[DFT (PBEsol)] O6 Rb1 W2 (Fd-3m): volume of the conventional unit cell (72 atoms) = 1100 Å³
[DFT (PBEsol)] beta-Y2Si2O7 (C2/m): unit cell volume (22 atoms) = 285.1 Å³, volume per atom = 12.96 Å³
[DFT (PBEsol)] Ga3 Hf1 Zn3 (R-3m): conventional cell volume (hexagonal axes) = 366.0 Å³, number of formula units Z = 3
[r2SCAN meta-GGA] C5 Ti4 W1 (P-6m2): unit-cell volume = 106.5 Å³, number of formula units Z = 1, volume per atom = 10.65 Å³
[rev-vdW-DF2] C2 Hg1 N2 O2 (C2/m): cell volume V = 210.7 Å³, number of atoms in the cell = 14
[r2SCAN meta-GGA] As1 Ni1 Ta2 (P2_1/m): unit cell volume = 121.0 Å³, number of atoms in the cell = 8, volume per atom = 15.13 Å³
[PET-MAD-S 1.6+D3(BJ) (machine-learned potential)] As1 Br1 Mo1 (R3m): unit cell volume (hexagonal axes) = 184.8 Å³, number of formula units Z = 3
[r2SCAN meta-GGA] Br3 Ca1 Cs1 (Cmcm): unit cell volume (Z = 4) = 723.8 Å³
[DFT (PBEsol)] anatase (TiO2): cell volume = 135.7 Å³, number of atoms in the cell = 12, volume per atom = 11.31 Å³
[PW91] C2 Ta1 V1 (P4/mmm): unit-cell volume (Z = 1) = 41.19 Å³
[DFT (PBEsol)] Hf1 Ni1 Rh1 Zn1 (I-4m2): unit-cell volume = 113.6 Å³, number of atoms in the cell = 8
[r2SCAN meta-GGA] Cu3 Ga3 Ti2 (Pmmm): unit cell volume (Z = 1) = 111.8 Å³
[DFT (PBEsol)] ordered MgSe0.5Te0.5 (R3m): unit cell volume (hexagonal axes) = 355.1 Å³, number of atoms in the cell = 12
[HSE06 hybrid DFT] Ca9 Mg2 Si2 Te7 (I4/mmm): cell volume (Z = 2) = 1193 Å³
[optPBE-vdW] C2 Y1 (Fmmm): cell volume V (Z = 4) = 168.8 Å³
[DFT (PBEsol)] Ba2 Lu1 O6 W1 (I4/mmm): unit-cell volume (Z = 2) = 284.9 Å³